| formula | space group | method | result |
|---|---|---|---|
| triclinic La$_{2}$W$_{2}$O$_{7}$(TeO$_{3}$)$_{2}$ | P$\bar{1}$ | r2SCAN | cell volume 548.0 Å³; number of atoms in the cell 38; volume per atom 14.42 Å³ |
| tetragonal Cu$_{5}$PO$_{4}$Te | P4/nmm | r2SCAN+D4 | unit-cell volume 284.8 Å³; number of atoms in the cell 22 |
| Li3ScPu2Te6 | C2/m | r2SCAN+rVV10 | unit cell volume 680.9 Å³; number of formula units Z 2 |
| hexagonal TiTaMn$_{2}$Ge$_{2}$ | P$\bar{6}$2m | r2SCAN | unit cell volume (18 atoms) 273.1 Å³; volume per atom 15.17 Å³ |
| CsBe2H3Cl2 | P321 | r2SCAN+rVV10 | cell volume V 156.6 Å³; number of atoms in the cell 8 |
| cubic KBaYWO$_{6}$ | F$\bar{4}$3m | r2SCAN | volume of the conventional unit cell 579.6 Å³; number of atoms in the cell 40; volume per atom 14.49 Å³ |
| orthorhombic WMoPt$_{2}$ | Cmmm | EAM (force field) | unit cell volume 129.9 Å³; number of formula units Z 2; volume per atom 16.24 Å³ |
| Be2GeSiP4 | I-42m | HSE06+D3 | unit cell volume 261.6 Å³; number of atoms in the cell 16 |
| cubic ScRh$_{3}$B | Pm$\bar{3}$m | r2SCAN | unit cell volume (Z = 1) 68.50 Å³; volume per atom 13.70 Å³ |
| orthorhombic Gd$_{3}$NpO$_{4}$Br$_{4}$ | Amm2 | r2SCAN+rVV10 | volume of the conventional unit cell (Z = 2) 486.5 Å³ |
| tetragonal Ga$_{2}$AsN | P$\bar{4}$m2 | PBEsol | unit cell volume (4 atoms) 65.64 Å³ |
| AgScS2 | R-3m | r2SCAN | conventional cell volume (hexagonal axes, 12 atoms) 233.3 Å³ |